DFT results

Task: estimate the PET-OMAD-S+D3(BJ) (machine-learned potential) result for Ag2Ga2STe3 (#5).
Answer: unit cell volume (16 atoms) 415.6 Å³

Q: What does HSE06+D3(BJ) give for SeICl (P1)?
A: The unit cell volume is 204.3 Å³ and the number of atoms in the cell is 6.

Q: What does PET-OMat-S (machine-learned potential) give for Cu2NiO4Zr (#10)?
A: The unit-cell volume is 101.9 Å³ and the number of atoms in the cell is 8.

Task: estimate the DFT-LDA result for PbAl7 (R-3m).
Answer: cell volume V (hexagonal axes) 435.8 Å³ and number of formula units Z 3

Task: estimate the MACE-MPA-0 (machine-learned potential) result for LiAg3Bi4Zr2O8Se4 (C222).
Answer: conventional cell volume 729.1 Å³ and number of formula units Z 2

Q: What does r2SCAN meta-GGA give for bcc In?
A: The unit cell volume is 53.25 Å³ and the number of atoms in the cell is 2.

Task: estimate the r2SCAN meta-GGA result for CuFO3P (#2).
Answer: unit cell volume 476.6 Å³ and number of formula units Z 6

Task: estimate the r2SCAN meta-GGA result for B6Mn2Y (#71).
Answer: unit cell volume 164.2 Å³ and number of atoms in the cell 18